According to r2SCAN+D3(BJ), orthorhombic Al3PtRu2 (Cmmm, no. 65) has a volume of the conventional unit cell (Z = 2) of 159.4 Å³ and a volume per atom of 13.29 Å³.
According to DFT (PBEsol), rock-salt MgTe has a volume of the conventional unit cell (Z = 4) of 206.0 Å³ and a volume per atom of 25.75 Å³.